Computed values

crystal  space group  method  result
MoO2  C2/m, no. 12  r2SCAN meta-GGA  volume of the conventional unit cell (18 atoms) 220.2 Å³
CoCu  Pm-3m, no. 221  EAM (force field)  volume of the conventional unit cell (2 atoms) 23.36 Å³; volume per atom 11.68 Å³
Y2Ir6B  Fm-3m, no. 225  DFT (PBEsol)  volume of the conventional unit cell (Z = 4) 541.8 Å³
Ac2BeO4  Pnma  r2SCAN meta-GGA  volume of the conventional unit cell 382.5 Å³; number of formula units Z 4; volume per atom 13.66 Å³
Cs7Fe4S8  Cc, no. 9  r2SCAN+rVV10  volume of the conventional unit cell 2362 Å³; number of atoms in the cell 76; volume per atom 31.08 Å³
FeInHf2O6  P-1, no. 2  r2SCAN+U  volume of the conventional unit cell (20 atoms) 293.4 Å³; volume per atom 14.67 Å³
Ca2TiF6  Immm, no. 71  r2SCAN meta-GGA  volume of the conventional unit cell (18 atoms) 228.1 Å³
Al2B4SbPAs4  Cm, no. 8  SCAN+rVV10  volume of the conventional unit cell (Z = 2) 401.6 Å³
Ta4HfNbC6  Cmmm, no. 65  DFT (PBE)  volume of the conventional unit cell (Z = 2) 274.1 Å³
YCu2Ag3  P6/mmm, no. 191  r2SCAN meta-GGA  volume of the conventional unit cell (6 atoms) 108.6 Å³; volume per atom 18.10 Å³
CsKRb2Br4F4  Amm2, no. 38  SevenNet-0 (machine-learned potential)  volume of the conventional unit cell 699.3 Å³; number of formula units Z 2
SnGe11  C222, no. 21  GFN1-xTB (tight binding)  volume of the conventional unit cell 597.1 Å³; number of atoms in the cell 24
Ca2TiO4  Pbam, no. 55  r2SCAN meta-GGA  volume of the conventional unit cell 169.3 Å³; number of atoms in the cell 14; volume per atom 12.09 Å³
Mn5Si3-type Zr5Si3  P63/mcm  vdW-DF-cx  volume of the conventional unit cell (Z = 2) 302.6 Å³
IrPtSi2  P21/m, no. 11  PET-OMAD-S (machine-learned potential)  volume of the conventional unit cell (8 atoms) 115.9 Å³
NiCu  Pm-3m  PET-OMat-S (machine-learned potential)  volume of the conventional unit cell 22.48 Å³; number of formula units Z 1